First-principles data

formula & experiment & method & remark & result \\
\hline
GaPO4 (0001) deposited on BeO (11-20) & - & r²SCAN+rVV10 with HSE06 band edges & - & barrier height for holes going from GaPO4 to BeO -0.53 eV; barrier height for electrons going from BeO to GaPO4 -3.42 eV \\
Pnma YF3(010) on Fm-3m Cs2GeF6(110) & - & r²SCAN+rVV10 with HSE06 band edges & - & barrier height for holes going from YF3 to Cs2GeF6 0.577 eV; barrier height for electrons going from Cs2GeF6 to YF3 2.10 eV \\
Fm-3m MgO(100) on Fm-3m CrN(100) & - & r²SCAN+rVV10 with HSE06 band edges & - & barrier height for holes going from MgO to CrN -3.18 eV; barrier height for electrons going from CrN to MgO 1.89 eV \\
SiO2 (001) (P41212) deposited on ferroelectric orthorhombic HfO2 (100) & - & r²SCAN+rVV10 with HSE06 band edges & - & barrier height for holes going from SiO2 to HfO2 -0.91 eV; barrier height for electrons going from HfO2 to SiO2 0.60 eV \\
InN (10-10) deposited on hexagonal GaN (11-20) & the interface of GaN with InN: valence band offset 0.93 eV (InN's edge is the higher, film, InN grown on GaN, c-plane sapphire substrate, XPS), conduction band offset 1.97 eV (in size, cleaved heterojunction) & HSE & this method missed its lab check & barrier height for holes going from InN to GaN 0.63 eV; barrier height for electrons going from GaN to InN -1.90 eV \\
C2/m In2Si2O7(110) on I4/mmm Ba2ZrS4(001) & - & r²SCAN+rVV10 with HSE06 band edges & - & barrier height for holes going from In2Si2O7 to Ba2ZrS4 -1.90 eV; barrier height for electrons going from Ba2ZrS4 to In2Si2O7 1.52 eV \\
Au2O3 (010) deposited on PdS2 (001) & - & r²SCAN+rVV10 with HSE06 band edges & - & barrier height for holes going from Au2O3 to PdS2 -0.64 eV; barrier height for electrons going from PdS2 to Au2O3 0.96 eV \\
Te (10-10) deposited on Ba2In2O5 (100) & - & r²SCAN+rVV10 with HSE06 band edges & - & barrier height for holes going from Te to Ba2In2O5 2.00 eV; barrier height for electrons going from Ba2In2O5 to Te 0.23 eV \\